formula, space group, method, cell volume (Z = 4) [Å³]
AuS₂, "Fmmm, no. 69", rev-vdW-DF2, 262.6